[r2SCAN+rVV10] SnCa2SrS4 [P2/m, #10]: unit cell volume = 195.8 Å³, number of atoms in the cell = 8, volume per atom = 24.47 Å³